{"formula": "Pd14AgTe", "sg": "Amm2", "xc": "r²SCAN", "electric field gradient V_zz at Ag [×10²¹ V/m²]": 6.25, "EFG asymmetry parameter η at the Ag site": 0.17, "electric field gradient V_zz at Te [×10²¹ V/m²]": 2.46, "EFG asymmetry parameter η at the Te site": 0.23}
{"formula": "tetragonal Li4Cu2GaGe", "sg": "#115", "xc": "r²SCAN", "ε_2 at 3 eV excluding the intraband (Drude) term": 1.8, "ε_2 at 5 eV excluding the intraband (Drude) term": 8.0}
{"formula": "cubic PdBi3", "sg": "#204", "xc": "r2SCAN+rVV10", "mean Bader atomic volume of palladium [Å3]": 21.3, "mean Bader atomic volume of bismuth [Å3]": 32.1}
{"formula": "Ti3Co4Sn", "sg": "P4/mmm", "xc": "r²SCAN", "bare plasma frequency ω_pl [eV]": 2.77, "r.m.s. Fermi speed [×10⁵ m/s]": 3.18, "ρλ [×10⁻¹⁶ Ω m²]": 21.4, "smallest intraband plasma frequency [eV]": 2.59, "ω_p,max [eV]": 3.10, "product of resistivity and electron mean free path along the most favourable axis [×10⁻¹⁶ Ω m²]": 16.7}
{"formula": "tetragonal K2NaPO4", "sg": "#82", "xc": "r²SCAN", "formation energy relative to the convex hull [meV per atom]": 31, "cohesive energy [eV atom⁻¹]": 4.55, "ρ_calc [g cm⁻³]": 2.64}
{"formula": "CsNa2Si17", "sg": "Fd-3m", "case": "(110) surface, ending in Si over 3 Si and, on the other side, ending in CsNaSi5 over Si", "xc": "r²SCAN", "surface energy averaged over both terminations [J m⁻²]": 0.90, "average tensile surface stress (τ_11 + τ_22)/2 [N/m]": -0.2}
{"formula": "tetragonal cobalt digermanide", "sg": "#140", "xc": "r²SCAN", "dω/dP of the highest-frequency phonon [cm-1/GPa]": 4.7, "Grüneisen parameter of the highest-frequency mode": 2.06, "minimum mode Grüneisen parameter for frequencies at or above 50 cm-1": 1.0, "elastic bulk modulus [GPa]": 141}
{"formula": "rock-salt rubidium fluoride", "case": "migration of the fluorine vacancy, q = +1", "xc": "HSE", "migration barrier for the shortest hop (3.99 Å) [eV]": 0.60}
{"formula": "rhombohedral Ba3Cr2S6", "sg": "#167", "case": "at 300 K", "xc": "r²SCAN", "lattice contribution to the thermal conductivity along a within one grain of size 100 nm [W/m·K]": 1.2, "κ_L along b in a single 100 nm grain [W/m·K]": 1.2, "c-axis lattice thermal conductivity of a single 100 nm grain [W/m·K]": 2.5}
{"formula": "Nd2SiO4Se", "sg": "Pbcm", "xc": "r²SCAN", "frequency ω of the strongest infrared-active mode [1/cm]": 926, "maximum IR mode intensity [km/mol]": 1022, "IR intensity summed over all modes [km/mol]": 6133, "highest polar longitudinal optical phonon frequency [1/cm]": 978}
{"formula": "RhPt2Sn2", "sg": "P-3m1", "xc": "HSE", "lowest zone-center optical phonon frequency (negative if imaginary) [1/cm]": 48.16}
{"formula": "rhombohedral FrAtCl2", "sg": "#166", "xc": "r2SCAN+rVV10", "ab-plane effective electron mass [m0]": 2.1, "electron effective mass along the c axis [m0]": 0.41}
{"formula": "tetragonal Cu2ScSb2O4Se2", "sg": "#139", "xc": "r2SCAN+rVV10", "mean Bader charge on copper atoms [e]": 0.40, "mean Bader charge on scandium atoms [e]": 2.15, "mean Bader charge on antimony atoms [e]": 1.88, "mean Bader charge on oxygen atoms [e]": -1.33, "mean Bader charge on selenium atoms [e]": -0.68}
{"formula": "tetragonal Ag4MnSe4", "sg": "#121", "xc": "r2SCAN + SOC", "anisotropy constant K [MJ/m³]": -0.92, "E_MCA [meV per magnetic atom]": -1.2, "μ₀M_spin [T]": 0.18}
{"formula": "monoclinic zirconium oxide", "case": "Y_Zr-Ga_Zr pair", "xc": "r²SCAN", "remark": "the host may rearrange around Ga_Zr–Y_Zr(0)", "(−2/0) charge transition level above the VBM [eV]": 0.64}
{"formula": "tetragonal Ni12PtGa3", "sg": "#123", "xc": "r²SCAN", "calculated fundamental gap including spin–orbit effects [eV]": 0.00}
{"formula": "cubic RhSbS", "sg": "#198", "case": "hole-type charge carriers", "xc": "r2SCAN + SOC", "remark": "The undoped crystal's own electrons and holes change the coefficient by 10 μV/K or more up to 10¹⁸ per cm³ at 900 K, and the second set's often at heavier doping and lower temperature too. Those values hang on the gap, and on giving electrons and holes the same relaxation time. r2SCAN usually makes a gap too narrow. HSE06 gives these bands a gap of 1.43 eV", "Seebeck coefficient at room temperature and a carrier concentration of 1e+18 cm⁻³ [μV K⁻¹]": 549, "Seebeck coefficient at room temperature and a carrier concentration of 1e+19 cm⁻³ [μV K⁻¹]": 353, "Seebeck coefficient at room temperature and a carrier concentration of 1e+20 cm⁻³ [μV K⁻¹]": 173, "Seebeck coefficient at room temperature and a carrier concentration of 1e+21 cm⁻³ [μV K⁻¹]": 60}
{"formula": "monoclinic Ca2N2F", "sg": "#15", "xc": "vdW-DF3-opt2", "ΔE_f [eV atom⁻¹]": -1.79}
{"formula": "triclinic K3Ag2CoF9", "sg": "#2", "xc": "r2SCAN+U", "calculated band gap [eV]": 0.00}
{"formula": "AlN glass", "case": "Ge_Al center, mean over sites", "xc": "HSE", "remark": "this method failed its lab check in oxides; a learned potential made the glass", "effective Hubbard U in charge state 0 [eV]": -0.42}
{"formula": "monoclinic tin(II) fluoride", "sg": "#9", "xc": "r2SCAN+rVV10", "formation energy relative to the convex hull [meV per atom]": 38, "cohesive energy [eV atom⁻¹]": 4.15, "ρ_calc [g cm⁻³]": 5.08, "formation energy with SOC [eV atom⁻¹]": -2.396, "lab value": "SnF2 (C2/c): cohesive energy = 3.81 eV per atom (heats of formation); SnF2 (monoclinic, C2/c): density = 4.8749 g/cm³ (single crystal, 293 K, buoyancy), formation enthalpy = -649 kJ/mol"}
{"formula": "tetragonal Ti2MoRh", "sg": "#123", "xc": "r²SCAN", "Ti 3d projected DOS at the Fermi level (states/eV per Ti atom)": 0.45, "Mo 4d projected DOS at the Fermi level (states/eV per Mo atom)": 0.88, "Rh 4d projected DOS at the Fermi level (states/eV per Rh atom)": 0.25}
{"formula": "orthorhombic YWB4", "sg": "#55", "case": "(0 1 0) slab, 17.4 Å film", "xc": "r²SCAN", "work function φ [eV]": 4.32}
{"formula": "tetragonal Zr4FeAg", "sg": "#124", "xc": "r²SCAN", "electric field gradient V_zz at Ag [×10²¹ V/m²]": -2.28, "EFG asymmetry parameter η at the Ag site": 0.00}
{"formula": "Ba3Mg4Zn4", "sg": "Immm", "xc": "r²SCAN", "Ba 5p orbital occupancy per atom": 6.0, "occupied Ba 5p band centre relative to E_F [eV]": -14.02, "Zn 3d orbital occupancy per atom": 10, "occupied Zn 3d band centre relative to E_F [eV]": -7.33}
{"formula": "PbGe8Si3", "sg": "P3m1", "case": "at 1 GPa", "xc": "PET-OMAD-S (machine-learned potential)", "lowest zone-center optical phonon frequency (negative if imaginary) [1/cm]": 26.05}
{"formula": "Pt(110) (Fm-3m)/AgCoO2(10-10) (P63/mmc) interface, fit 2", "xc": "r2SCAN+rVV10", "remark": "this method failed a lab check: work of separation", "work of separation W_sep [J m⁻²]": 1.90}
{"formula": "rhombohedral SrMn(CO3)2", "sg": "#148", "xc": "HSE", "magnitude of the largest Mn magnetic moment within atomic spheres [μB]": 4.30}
{"formula": "cubic PtAg3", "sg": "#221", "case": "Pt 4f core level, reference: platinum, in space group 225", "xc": "r²SCAN", "core-level binding energy referenced to the Fermi level [eV]": 70.45, "XPS binding energy shift [eV]": -0.62, "ΔBE (initial-state contribution) [eV]": -1.27, "BE shift due to core-hole screening [eV]": 0.65}
{"formula": "MgRh6P4", "sg": "P-6m2", "xc": "r²SCAN", "elastic stiffness constant C11 [GPa]": 348, "elastic stiffness constant C12 [GPa]": 166, "elastic stiffness constant C13 [GPa]": 171, "elastic stiffness constant C33 [GPa]": 290, "elastic stiffness constant C44 [GPa]": 33.6}
{"formula": "Ni2CuAl4", "sg": "R-3m", "xc": "r2SCAN+rVV10", "ΔE_f [eV atom⁻¹]": -0.23}
{"formula": "pyrite-type PtBi2", "sg": "Pa-3", "case": "holes", "xc": "r2SCAN + SOC", "remark": "The undoped crystal's own electrons and holes change the coefficient by 10 μV/K or more up to 10²¹ per cm³ at 300 K, up to 10²¹ at 600 K and up to 10²¹ at 900 K, and the second set's often at heavier doping and lower temperature too. Those values hang on the overlap, and on giving electrons and holes the same relaxation time. HSE06 gives these bands no gap", "Seebeck coefficient at 600 K and a carrier concentration of 1e+18 cm⁻³ [μV K⁻¹]": 12, "Seebeck coefficient at 600 K and a carrier concentration of 1e+19 cm⁻³ [μV K⁻¹]": 12, "Seebeck coefficient at 600 K and a carrier concentration of 1e+20 cm⁻³ [μV K⁻¹]": 15, "Seebeck coefficient at 600 K and a carrier concentration of 1e+21 cm⁻³ [μV K⁻¹]": 30}